DFT results

At the r2SCAN meta-GGA level, V2Ba2O5 (space group P4/mmm, #123) shows a contrast of the reflectance between polarisations at 633 nm of 6 points, a mean ε2 of the transitions between bands from 800 to 2500 nm of 7.6, a mean absorption of a small sphere in water from 700 to 1350 nm of 21.9 μm² per μm³ and a mean absorption of a small sphere in water from 400 to 700 nm of 13.2 μm² per μm³.